First-principles data

Within PBEsol, Nb2WMo6 in C2/m is found to have a cell volume V (Z = 2) of 284.3 Å³.

Ga₄N₃As in P3m1 was studied in r2SCAN+SOC, where its cell volume V (Z = 1) equals 110.2 Å³.

Within r²SCAN, thorium diantimonide in P4/nmm is found to have a cell volume V of 178.8 Å³ and a number of formula units Z of 2.

Within r²SCAN, Cr₃TaCN₃ in P3m1 is found to have a cell volume V (Z = 1) of 70.97 Å³.

Within revPBE+D3(BJ), ordered Mg₀.₅Zn₀.₅O in R-3m is found to have a cell volume V (hexagonal axes, 12 atoms) of 114.7 Å³.

Within PBEsol, ScNbO4 in I41/a is found to have a cell volume V of 257.7 Å³ and a number of formula units Z of 4.

Within r²SCAN, Y₇InN₇ in P4/mmm is found to have a cell volume V of 699.3 Å³, a number of formula units Z of 3 and a volume per atom of 15.54 Å³.

Within PET-OMat-S (machine-learned potential), CoTeO in P4/nmm (remark: doubtful: it relaxed to a cell whose proportions differ from the given one's by over 8%) is found to have a cell volume V of 120.7 Å³ and a number of formula units Z of 2.

Within r2SCAN+U, LaFeF6 in R-3 is found to have a cell volume V (hexagonal axes, Z = 3) of 286.1 Å³ and a volume per atom of 11.92 Å³.

CdY2ScC in P4/mmm was studied in OFR2, where its cell volume V equals 108.9 Å³ and its number of atoms in the cell equals 5.

Sr₃TaVO₈ in R3m was studied in HSE06, where its cell volume V (hexagonal axes, Z = 3) equals 586.4 Å³.

ordered Mg₀.₂Hg₀.₆Zn₀.₂Te in R3m was studied in HISS, where its cell volume V (hexagonal axes, 30 atoms) equals 994.9 Å³.

Al6GaP4As3 in R3m was studied in r2SCAN+D3(BJ)-ATM, where its cell volume V (hexagonal axes) equals 893.8 Å³ and its number of formula units Z equals 3.

Within MACE-MPA-0 (machine-learned potential), NbSi in F-43m is found to have a cell volume V of 194.0 Å³ and a number of atoms in the cell of 8.

Within PET-OMAD-S (machine-learned potential), ordered Cd₀.₅Zn₀.₅Se in P3m1 is found to have a cell volume V (4 atoms) of 100.8 Å³.

Mg6TiSe8 in Fm-3m was studied in r2SCAN+rVV10, where its cell volume V equals 1274 Å³ and its number of formula units Z equals 4.

KAg₂AsO₄ in I222 was studied in HSE06, where its cell volume V equals 253.0 Å³ and its number of atoms in the cell equals 16.

Within HSE06, ZnInAlS₄ in I-4 is found to have a cell volume V of 321.7 Å³ and a number of formula units Z of 2.

NaSbSeTe in R3m was studied in PBE, where its cell volume V (hexagonal axes, Z = 3) equals 352.0 Å³.

Within SevenNet-l3i5 (machine-learned potential), PtCd₂Zn in P4/mmm is found to have a cell volume V (4 atoms) of 73.13 Å³.

Rb₂KSbS₄ in I-42m was studied in r2SCAN+rVV10, where its cell volume V (16 atoms) equals 485.1 Å³.

Within r²SCAN, CoPdNi₂Si₈ in Cm is found to have a cell volume V of 323.2 Å³ and a number of atoms in the cell of 24.

Ca₂NbN₃ in C2/m was studied in PBE, where its cell volume V equals 312.7 Å³ and its number of formula units Z equals 4.

Within HSE06, L21 MnPd₂In is found to have a cell volume V (Z = 4) of 264.4 Å³.